First-principles data

## tetragonal Ag1 La3 Mg2 (P4/mmm)
SG4 results
formation energy from the elements: -0.1 eV/atom

## monoclinic Br5 Cs1 U1 (C2/c)
r²SCAN+U results
formation energy from the elements: -1.8 eV/atom

## tetragonal Cd5 La1 Sr4 (P4/mmm)
r²SCAN+rVV10 results
formation energy from the elements: -0.3 eV/atom

## monoclinic As1 Ge1 La4 Te2 (P2/m)
DFT (PBEsol) results
formation energy from the elements: -1.5 eV/atom

## orthorhombic ordered Hf$_{0.5}$Ti$_{1.5}$N (Amm2)
r2SCAN meta-GGA results
formation energy from the elements: -1.4 eV/atom

## monoclinic Mo2 Re1 S8 W1 (Cm)
r²SCAN+D3(BJ) results
formation energy from the elements: -0.9 eV/atom

## cubic Ga1 Li1 Pd1 Ti1 (F-43m)
BEEF-vdW results
formation energy from the elements: -0.5 eV/atom

## triclinic C$_{13}$H$_{14}$N$_{2}$O$_{3}$S (P-1)
r²SCAN+rVV10 results
formation energy from the elements: -0.2 eV/atom

## rhombohedral O3 Ti1 Y1 (R-3)
r²SCAN+U results
formation energy from the elements: -3.5 eV/atom

## tetragonal TiO$_{2}$ (titanium(IV) oxide) (I4/mmm)
DFT (PBEsol) results
formation energy from the elements: -3.0 eV/atom
measured: TiO2 (rutile, P42/mnm): formation enthalpy -944.6 kJ/mol, or -3.2633 eV/atom (298 K)

## cubic Bi1 In1 Ni1 (F-43m)
r2SCAN meta-GGA results
formation energy from the elements: 0.0 eV/atom

## orthorhombic Cu1 In1 Se4 Sn1 (Imma)
r²SCAN+rVV10 results
formation energy from the elements: -0.5 eV/atom

## orthorhombic Pt1 S2 Se2 Sn1 (Imm2)
PET-OMat-S (machine-learned potential) results
formation energy from the elements: -0.4 eV/atom

## orthorhombic Ge2 La1 Tc4 (Cmmm)
r2SCAN meta-GGA results
formation energy from the elements: -0.5 eV/atom

## tetragonal CoB (cobalt monoboride) (I4$_{1}$/amd)
HSE06 hybrid DFT results
remark: doubtful: it includes the strain energy of another functional's geometry
formation energy from the elements: -0.1 eV/atom

## NaAgSe (Pnma)
r2SCAN meta-GGA results
formation energy from the elements: -0.7 eV/atom

## monoclinic Pt2 S6 Ta1 (C2/m)
HSE06 hybrid DFT results
remark: doubtful: it includes the strain energy of another functional's geometry
formation energy from the elements: -0.6 eV/atom

## triclinic C$_{7}$H$_{5}$N$_{3}$O$_{6}$ (P-1)
r2SCAN meta-GGA results
remark: doubtful: it includes the strain energy of another functional's geometry
formation energy from the elements: -0.1 eV/atom

## orthorhombic N1 Sn4 (Cmmm)
TPSS results
formation energy from the elements: 0.2 eV/atom

## MgAl2Te4 (I-4)
PET-OMat-S (machine-learned potential) results
formation energy from the elements: -0.6 eV/atom

## monoclinic Li11 P5 Ti1 (Cm)
DFT (PBEsol) results
formation energy from the elements: -0.7 eV/atom

## cubic H6 Mn1 Na1 Tl1 (F-43m)
MACE-MPA-0 (machine-learned potential) results
remark: not the ground state
formation energy from the elements: 0.1 eV/atom

## rhombohedral Al2 B1 Ga1 Sb4 (R3m)
DFT (PBEsol) results
formation energy from the elements: 0.1 eV/atom

## orthorhombic Mg1 S3 Zn2 (Cmc2$_{1}$)
B3LYP results
formation energy from the elements: -1.3 eV/atom